B2 HfNi
functional: LDA
remark: doubtful: it includes the strain energy of another functional's geometry
energy relative to the P31m phase: 4.440 meV atom⁻¹